Calculated properties

1. RuPt (P4/mmm, #123), +4.5% [100]/[001] shear strain: PBEsol+DMFT Sommerfeld constant 7.728 mJ/(mol K²)
2. LaPdNiP2 (I-4m2): PBEsol+DMFT Sommerfeld constant 4.650 mJ/(mol K²)
3. Co2AgAl (P3m1), (11-20) surface, 5.4 Å film: PBEsol+DMFT Sommerfeld constant 109.48 mJ/(mol K²)
4. Co3Ag (P-6m2): PBEsol+DMFT Sommerfeld constant 68.36 mJ/(mol K²)
5. CrAg₃Te₄ (P4̄3m, #215): PBEsol+DMFT Sommerfeld constant 62.064 mJ/(mol K²)
6. Co₂TaSi₂ (I4/mmm, #139): PBEsol+DMFT Sommerfeld constant 5.940 mJ/(mol K²)
7. ScCo₂Ga₂ (I4/mmm, #139): PBEsol+DMFT Sommerfeld constant 8.310 mJ/(mol K²)
8. NiAg₂Cu₂Al₅ (Cm, #8): PBEsol+DMFT Sommerfeld constant 5.74 mJ/(mol K²)
9. CrV₂WN₄ (P6̄m2, #187), -1.5% uniaxial deformation along [0001]: PBEsol+DMFT Sommerfeld constant 16.128 mJ/(mol K²)
10. TiWSi₂C₄ (P3m1, #156): PBEsol+DMFT Sommerfeld constant 7.072 mJ/(mol K²)
11. zircon-type YCrO₄(110), 5.0 Å thick: PBEsol+DMFT Sommerfeld constant 42.480 mJ/(mol K²)
12. SrNi₂P₂ (I4/mmm, #139), ε_biax = +1.2% in the (110) plane: PBEsol+DMFT Sommerfeld constant 8.195 mJ/(mol K²)
13. MnCo (Cmmm, #65): PBEsol+DMFT (remark: not the ground state) Sommerfeld constant 20.86 mJ/(mol K²)
14. La₂Rh₃Zn (R3̄m, #166): PBEsol+DMFT Sommerfeld constant 7.254 mJ/(mol K²)
15. Co₂PtNiCu₄ (P3m1, #156): PBEsol+DMFT Sommerfeld constant 105.76 mJ/(mol K²)
16. Zr₄V₃Fe₃W₂ (R3̄m, #166): PBEsol+DMFT Sommerfeld constant 83.36 mJ/(mol K²)